Simulation summary

DFT (r2SCAN) gives O7TeY3 (Cmcm, #63) an unscreened Drude plasma frequency ħω_p of 1.38 eV, a smallest principal value of unscreened ħω_p of 0.54 eV, a position of the lowest plasmon resonance of 1.05 eV, a threshold photon energy ħω_ib for interband absorption of 2.93 eV, a width of the transparent region above the plasmon frequency of 1.87 eV and a total solar absorptance of an opaque surface of 84 %.

DFT (r2SCAN) predicts that VFe6Si (P4/mmm) has an average volume per atom of 11.6 A^3/atom.

AM05 gives 2H-Si0.5Ge0.5 (under an applied pressure of 1 GPa) a minimum optical phonon frequency ω_min at the Γ point (imaginary modes negative) of 72.47 cm^-1.

DFT (r2SCAN) predicts that Al on Zn's site next to Al on Zn's site in wurtzite ZnO (P63mc) has an E_b for Al_Zn[+1] + Al_Zn[+1] → (Al_Zn–Al_Zn)[+2] (energy released on pairing) of -0.58 eV.

DFT (r2SCAN) predicts that LiN (Immm, #71) has an average volume per atom of 8.9 A^3/atom.

DFT-PBEsol gives ordered BaRhSi1.5Ge1.5 (C2, #5) a minimum optical phonon frequency ω_min at the Γ point (imaginary modes negative) of 86.03 cm^-1.

r2SCAN+U gives CuF6Te (Cc, #9) an electric field gradient V_zz at Cu of -16.8 ×10²¹ V/m², an asymmetry parameter of the electric field gradient at Cu of 0.44, a size of the Cu NMR quadrupolar coupling C_Q of 89.1 MHz, a highest ν_NQR(Cu) of 46.0 MHz, an electric field gradient V_zz at Te of -34.9 ×10²¹ V/m² and an asymmetry parameter of the electric field gradient at Te of 0.13.

r2SCAN+U gives LiFe2SbO6 (Cmc21) a B_0 of 162 GPa.

r2SCAN+rVV10 predicts that SrBi2 (P21/m) has a spectral position of the reflectivity minimum of 500 nm and a reflectance at the dip minimum of 53 %.

r2SCAN+rVV10 gives a cubic BaO(100)/cubic CdTe(110) stack an ideal work of separation of 0.466 J m⁻², a shortest interatomic distance across the interface of 2.18 Å and an interface dipole potential step ΔV of -2.07 eV.

DFT (r2SCAN) gives Cu3RhO6 (R3) a net spin moment of 0.20 Bohr magnetons per atom.

r2SCAN+U predicts that CrF6MoTl (C2/c, #15) has an average net Bader charge per Tl atom of 0.93 e, an average net Bader charge per Cr atom of 1.60 e, an average net Bader charge per Mo atom of 2.15 e and an average net Bader charge per F atom of -0.78 e.

HISS gives the (001) face of Fe4ScSi2 (P42/mnm, #136) (7.4-Å-thick slab) a net spin moment of 1.63 Bohr magnetons per atom.

hybrid DFT (HSE06) predicts that BaGa3Pt (I4mm, #107) has an average DOS within approximately ±0.4 eV of the Fermi level of 0.407 states/eV per atom.

DFT (r2SCAN) predicts that FeHf2Ir (P4/mmm, #123) has an unscreened Drude plasma frequency ħω_p of 4.70 eV, a smallest principal value of unscreened ħω_p of 4.45 eV, a position of the lowest plasmon resonance of 15.60 eV, a total solar absorptance of an opaque surface of 46 %, a visible light transmission (VLT) through a 10 nm film of 28 % and a spectral extent of optical hyperbolicity of 0.00 eV.

DFT-PBEsol predicts that Ti2NbHfSi4 (Pmmm) has a formation energy of -0.53 eV atom⁻¹.